Computed values

Compound  Space group  System  Functional  Specific surface energy [J/m^2]
C2 Cr1 Ti1  R-3m  (10-14) face  r2SCAN  1.52
Zr9S2  I41/amd  (103) surface  r2SCAN  1.60
half-Heusler LaPdBi  -  (210) face  r2SCAN+rVV10  1.15
Be1 Se2 Zn1  Pna21  (100) face, Be1 Se2 Zn1 termination above Be1 Se2 Zn1  r2SCAN  0.43
BaTiNiAs2  I-4m2  (100) surface, 12.0 Å film  r2SCAN  1.14
Al1 O5 Sr1 Ta1  C2/c  (10-2) face  r2SCAN  1.19
Hf3 O12 Sc4  P-1  (01-1) face  r2SCAN  1.21
Ca3Mg2Te5  P63/mmc  (10-17) surface  r2SCAN+rVV10  0.65